Pt2SeS in P-4m2
functional: r2SCAN+rVV10
mass per unit volume: 10.48 g/cc
atomization energy per atom: 4.92 eV per atom

Zr₂FeCo₃Si₄ in P4̄m2, no. 115
functional: DFT-r2SCAN
magnetic moment per atom: 0.0 μ_B/atom

CuSi₂AsP₂ in Cc, no. 9
functional: r2SCAN+rVV10
ΔHf: -0.2 eV per atom

TmNiB₂ in Pnma, no. 62
functional: DFT-PBE
mass per unit volume: 9.06 g/cc
energy above the lowest-energy combination of other phases: 87 meV per atom
total DOS at the Fermi energy: 0.51 per eV per atom

Cu₂Be in P4₁22, no. 91, nonmagnetic calculation
functional: DFT-r2SCAN
mass per unit volume: 7.23 g/cc
atomization energy per atom: 3.87 eV per atom
total DOS at the Fermi energy: 0.30 per eV per atom

RbSi₃P₃ in Cmc2₁, no. 36
functional: DFT-HSE06
calculated Eg: 1.7 eV

Co₃CrI₈ in C2/m, no. 12
functional: r2SCAN+U+rVV10
mass per unit volume: 5.41 g/cc

(1 0 0) ordered Ta₀.₅Nb₀.₅N surface in Imm2, no. 44, d_slab = 4.3 Å
functional: DFT-PBEsol
E_surf: 3.8 J m⁻²